R-3c lanthanum aluminate (0001)/R-3m cesium dichloroiodide (01-12) interface by r2SCAN+rVV10 => work per unit area to separate the interface into two free surfaces 0.393 J/m2, closest atomic contact across the interface 2.72 Å, interface dipole potential step ΔV 0.00467 eV
P-3m1 Sb2Te(0001) on Fm-3m TiN(100) by r2SCAN+rVV10 => work per unit area to separate the interface into two free surfaces 0.650 J/m2, closest atomic contact across the interface 3.03 Å, contact potential V_c 1.54 eV
bilayer of YAgP2Se6 by r2SCAN+rVV10 (remark: this method failed a lab check: work of separation) => energy per unit area required to separate the layers 0.251 J/m2
Pm-3m KMgF3(100) on Amm2 BaTiO3(100) by r2SCAN+rVV10 => work per unit area to separate the interface into two free surfaces 1.89 J/m2, closest atomic contact across the interface 2.02 Å, interface dipole potential step ΔV 1.53 eV
Pa-3 MgSe2 (100)/P42/mnm magnesium hydride (100) interface by r2SCAN+rVV10 => work per unit area to separate the interface into two free surfaces 0.72 J/m2, closest atomic contact across the interface 1.98 Å, interface dipole potential step ΔV 0.60 eV
Pnma titanium monosilicide (001)/C2/m gallium oxide (100) interface by r2SCAN+rVV10 (remark: this method failed a lab check: work of separation) => work per unit area to separate the interface into two free surfaces 0.949 J/m2
Al(001) on CaF2(110) (fluorite structure) by r2SCAN+rVV10 (remark: this method failed a lab check: a work of adhesion's change between two substrates) => reversible work per unit area to separate the interface into two free surfaces 0.46 J/m2, adhesion work (no more than twice the surface energy of the metal) 0.46 J/m2, θ_c 128 degrees
C2/c bismuth dioxide (100)/Pnma SrCaGe (001) interface by r2SCAN+rVV10 => work per unit area to separate the interface into two free surfaces 2.35 J/m2, closest atomic contact across the interface 1.81 Å, interface dipole potential step ΔV 1.26 eV
Fm-3m lead selenide (100)/I-42d silver gallium selenide (101) interface by r2SCAN+rVV10 => work per unit area to separate the interface into two free surfaces 0.411 J/m2, closest atomic contact across the interface 2.73 Å, interface dipole potential step ΔV -0.528 eV
Fm-3m lead fluoride (111)/Pnma tin selenide (100) interface by r2SCAN+rVV10 => work per unit area to separate the interface into two free surfaces 0.322 J/m2, closest atomic contact across the interface 2.72 Å, interface dipole potential step ΔV 0.0565 eV
C2/m arsenic telluride (100)/R-3 Y6WO12 (10-11) interface by r2SCAN+rVV10 => work per unit area to separate the interface into two free surfaces 0.40 J/m2, closest atomic contact across the interface 2.66 Å, interface dipole potential step ΔV 0.07 eV
I4/mmm Ca4As2O (001)/Fd-3m germanium (100) interface by r2SCAN+rVV10 => work per unit area to separate the interface into two free surfaces 0.962 J/m2, closest atomic contact across the interface 2.58 Å, interface dipole potential step ΔV -1.66 eV
P63/mcm Ta5N6 (0001)/P63/mmc V2GaC (0001) interface by r2SCAN+rVV10 => work per unit area to separate the interface into two free surfaces 2.88 J/m2, closest atomic contact across the interface 2.89 Å, contact potential V_c -0.88 eV
P63/mmc erbium (10-10)/Cmcm titanium disilicide (010) interface by r2SCAN+rVV10 => work per unit area to separate the interface into two free surfaces 3.43 J/m2, closest atomic contact across the interface 2.65 Å, contact potential V_c -1.76 eV
I4/mmm In(101) on P-3m1 Ti2O(0001), fit 4 by r2SCAN+rVV10 => work per unit area to separate the interface into two free surfaces 2.65 J/m2, closest atomic contact across the interface 2.87 Å, contact potential V_c -0.712 eV
Pm-3m lanthanum tristannide (111)/Pm-3n Mo3Ge (111) interface by r2SCAN+rVV10 => work per unit area to separate the interface into two free surfaces 2.98 J/m2, closest atomic contact across the interface 2.75 Å, contact potential V_c -0.362 eV
W(110) on Hf-ended HfB2(0001) (aluminium diboride structure) by r2SCAN+rVV10 => reversible work per unit area to separate the interface into two free surfaces 5.23 J/m2, adhesion work (no more than twice the surface energy of the metal) 5.23 J/m2, θ_c 70 degrees, interface distance d_int 2.54 Å
P-3m1 MgAl2C2 (0001)/P212121 barium metasilicate (001) interface by r2SCAN+rVV10 => work per unit area to separate the interface into two free surfaces 0.85 J/m2, closest atomic contact across the interface 1.90 Å, interface dipole potential step ΔV 1.96 eV
Fm-3m potassium chloride (100)/Fm-3m germanium telluride (100) interface by r2SCAN+rVV10 => work per unit area to separate the interface into two free surfaces 0.300 J/m2, closest atomic contact across the interface 3.51 Å, interface dipole potential step ΔV -0.634 eV
Cmcm LaRh (010)/P4/mmm SrNb4O6 (001) interface by r2SCAN+rVV10 => work per unit area to separate the interface into two free surfaces 2.76 J/m2, closest atomic contact across the interface 2.70 Å, contact potential V_c -0.0824 eV
Imma BaAg2 (011)/Pca21 hafnium oxide (210) interface by r2SCAN+rVV10 (remark: this method failed a lab check: work of separation) => work per unit area to separate the interface into two free surfaces 1.55 J/m2
P21/c Ba3P14 (010)/Pmn21 Cu2CdSiS4 (110) interface by r2SCAN+rVV10 => work per unit area to separate the interface into two free surfaces 0.713 J/m2, closest atomic contact across the interface 2.22 Å, interface dipole potential step ΔV -0.0402 eV
Pm-3m Pd3Sn (100)/Pm-3m potassium zinc fluoride (100) interface by r2SCAN+rVV10 (remark: this method failed a lab check: work of separation) => work per unit area to separate the interface into two free surfaces 1.06 J/m2
P6/mmm zirconium diboride (10-11)/P-6m2 tungsten carbide (10-10) interface by r2SCAN+rVV10 => work per unit area to separate the interface into two free surfaces 4.31 J/m2, closest atomic contact across the interface 1.61 Å, contact potential V_c -1.28 eV